First-principles data

[r2SCAN meta-GGA] Sc2Mn4Ga3C3 [C2/c]: magnetisation = 0.12 T, spin polarisation at Fermi level = 0.0 %
[r2SCAN meta-GGA] VFeIr2 [P4/mmm]: magnetisation = 0.40 T, spin polarisation at Fermi level = 2 %
[r2SCAN meta-GGA] Na2Ag2US4 [C2/m]: magnetisation = 0.12 T
[r2SCAN meta-GGA] Eu2NiRhIn4 [Amm2]: magnetisation = 0.91 T, spin polarisation at Fermi level = 46 %